Within r²SCAN, MgZr4N5 (space group I4/m) is found to have a reflectance contrast between polarisations at 633 nm of 18 points, a mean interband contribution to Im ε between 800 and 2500 nm of 13.0, a ⟨σ_abs⟩/V over the 700–1350 nm band for a small sphere in H₂O of 3.7 μm² per μm³ and a ⟨σ_abs⟩/V over the 400–700 nm band for a small sphere in H₂O of 45.0 μm² per μm³.